cubic rubidium tribromoplumbate (Pm-3m) / PBE / unit cell volume (5 atoms): 214.2 Å³
trigonal HfSn2S2Se4 (P3m1) / rev-vdW-DF2 / unit cell volume: 222.3 Å³ / number of atoms in the cell: 9
trigonal NaLi2AcP2 (sodium lithium actinium phosphide) (P-3m1) / r2SCAN / cell volume V: 121.6 Å³ / number of atoms in the cell: 6
CuPt-ordered In2AsSb (R3m) / PBEsol / cell volume V (hexagonal axes, 12 atoms): 376.8 Å³ / volume per atom: 31.40 Å³
tetragonal Li-Zn-In compound Li2ZnIn2 (I41/amd) / r2SCAN / cell volume V (Z = 4): 401.4 Å³
SrGeP2 (I-42d) / r2SCAN / unit cell volume (16 atoms): 389.0 Å³
orthorhombic Sr-La-Co compound SrLaCo (Cmcm) / PBEsol / conventional cell volume: 367.4 Å³ / number of formula units Z: 4
orthorhombic Ba-Sr-Na compound Ba2SrNa (Pmmm) / PET-MAD-S 1.6 (machine-learned potential) (remark: doubtful: it relaxed to a cell whose proportions differ from the given one's by over 8%) / cell volume V: 219.5 Å³ / number of formula units Z: 1